First-principles data

Crystal; Symmetry; Functional; Remark; Result
Hf₃ZrPd₄Ge₄; Pm; DFT (PBEsol); -; "cell volume V (12 atoms) 198.2 Å³; volume per atom 16.51 Å³"
Bi₇SbS₁₂; Pm; PET-OMAD-S+D3(BJ) (machine-learned potential); -; "cell volume V 456.1 Å³; number of atoms in the cell 20"
α-quartz silica; P3₁21; AM05; -; "cell volume V 110.9 Å³; number of atoms in the cell 9; volume per atom 12.33 Å³"
cadmoselite (cadmium selenide); -; WC; -; "cell volume V 113.6 Å³; number of formula units Z 2"
TiBiO₃; Pm3̄m; SevenNet-0 (machine-learned potential); -; cell volume V (5 atoms) 62.57 Å³
TiNbRu₄PtAl₃; Amm2; DFT (PBE); -; "cell volume V (20 atoms) 292.7 Å³; volume per atom 14.63 Å³"
lead germanate (Pb₅Ge₃O₁₁); P3; revPBE+D3; D3 may have made this false; "cell volume V 1007 Å³; number of formula units Z 3"
manganese phosphorus triselenide (MnPSe₃); R3̄; PBE+U; -; cell volume V (hexagonal axes, 30 atoms) 839.4 Å³
WCr₂Si₆; Fmmm; r2SCAN meta-GGA; -; "cell volume V 443.2 Å³; number of formula units Z 4"
Li₂BeZnGa₂As₄; P4̄m2; r2SCAN+rVV10; -; cell volume V (10 atoms) 181.7 Å³
body-centered cubic gold; -; MACE-MPA-0 (machine-learned potential); -; "cell volume V 36.42 Å³; number of atoms in the cell 2; volume per atom 18.21 Å³"
ZrSb₁₂O₂₀; I23; r2SCANh; -; cell volume V (Z = 2) 1003 Å³